crystal & space group & functional & result & experiment \\
\hline
Rb3Nb2S11 & P21/c, monoclinic & r2SCAN+rVV10 shifted to the HSE06 gap & calculated absorption onset relative to the band gap 0.01 eV; direct optical absorption onset E_onset at 10 μm⁻¹ 2.87 eV; direct optical absorption coefficient α at λ = 589 nm 0.00 per μm; photovoltaic efficiency limit of a 0.5 μm film from direct optical transitions 14.7 % & - \\
orthorhombic perovskite NdCoO3 & - & r2SCAN & ρ_calc 7.75 g/cm³; energy above the convex hull of competing phases -45 meV atom⁻¹ & density 7.738 g/cm³ (perovskite, from unit-cell volume) \\